Simulation summary

- stannite SnMnCu2Se4: RPBE conventional cell volume (Z = 2) 417.2 Å³
- AuScSi (#187): r2SCAN+rVV10 conventional cell volume 104.9 Å³, number of atoms in the cell 6
- Ga2Fe2La2C (#12): DFT-r2SCAN conventional cell volume 270.1 Å³, number of formula units Z 2
- MgZn2BaSi2O8 (#147): DFT (LDA) conventional cell volume 156.6 Å³, number of formula units Z 1, volume per atom 11.19 Å³
- Zn3Hg3S5Se (#156): PET-OMAD-S (machine-learned potential) conventional cell volume (12 atoms) 271.8 Å³
- Bi4S4ICl3 (#6): PBE+D3(BJ) conventional cell volume (12 atoms) 318.4 Å³
- OsO2 (#12): DFT-PBEsol conventional cell volume (18 atoms) 186.7 Å³, volume per atom 10.37 Å³
- Zn3HgSe2Te2 (#156): DFT-r2SCAN conventional cell volume 217.8 Å³, number of formula units Z 1
- CdCl2-type CdBr2 (#166): DFT (LDA) conventional cell volume (hexagonal axes, Z = 3) 242.6 Å³
- Ca9Sb2As4O2 (#87): r2SCAN+rVV10 conventional cell volume 848.3 Å³, number of atoms in the cell 34
- cristobalite-type AlPO4 (#82): DFT (LDA) conventional cell volume (Z = 2) 163.6 Å³
- ScYO3 (#194): DFT-PBEsol conventional cell volume 133.2 Å³, number of formula units Z 2
- Pu2SeS (P4/mmm): DFT-PBEsol conventional cell volume 90.16 Å³, number of formula units Z 1
- ZrBa2Se2S2 (#55): DFT-r2SCAN conventional cell volume 420.0 Å³, number of atoms in the cell 14
- VCoN2 (#166): MACE-MPA-0 (machine-learned potential) conventional cell volume (hexagonal axes) 98.96 Å³, number of atoms in the cell 12
- CuRbCl2 (#129): DFT-PBEsol conventional cell volume 195.5 Å³, number of atoms in the cell 8
- ZnCd3STe3 (#156): Stillinger-Weber (force field) conventional cell volume 240.8 Å³, number of formula units Z 1
- AuCu3-type Sn3La: PET-OMat-S (machine-learned potential) conventional cell volume 111.8 Å³, number of atoms in the cell 4, volume per atom 27.95 Å³
- TlAlSe2 (I4/mcm): r2SCAN+rVV10 conventional cell volume 414.6 Å³, number of atoms in the cell 16
- Ni2PtMn3Sb3 (#156): DFT-PBEsol conventional cell volume (9 atoms) 156.4 Å³
- Cd2SeTe (#160): DFT-r2SCAN conventional cell volume (hexagonal axes) 381.3 Å³, number of atoms in the cell 12
- ZnAg2Au (#12): HSE12s conventional cell volume 135.5 Å³, number of formula units Z 2, volume per atom 16.94 Å³
- Bi4In4CdS (#160): PET-OMAD-S (machine-learned potential) conventional cell volume (hexagonal axes, 30 atoms) 1060 Å³
- ThSi2-type YSi2 (I41/amd): r2SCAN+D3(BJ) conventional cell volume (12 atoms) 226.1 Å³
- SnTeSe (#31): DFT-r2SCAN conventional cell volume 191.4 Å³, number of atoms in the cell 6, volume per atom 31.89 Å³
- Pd2NiMg (#123): DFT-PBEsol conventional cell volume 54.85 Å³, number of atoms in the cell 4
- In2GaAlSb4 (P-4m2): DFT-r2SCAN conventional cell volume 256.7 Å³, number of formula units Z 1, volume per atom 32.08 Å³
- In2Rh2Th (#36): DFT-r2SCAN conventional cell volume (Z = 4) 424.2 Å³
- CdPtNbLi (#216): rSCAN conventional cell volume (16 atoms) 255.4 Å³
- PtB (#139): PET-OMat-S (machine-learned potential) conventional cell volume (Z = 4) 111.6 Å³
- In4Sn (C2/m): DFT-r2SCAN conventional cell volume (Z = 2) 265.6 Å³
- GaIn3Sb4 (#38): DFT-PBEsol conventional cell volume 529.4 Å³, number of formula units Z 2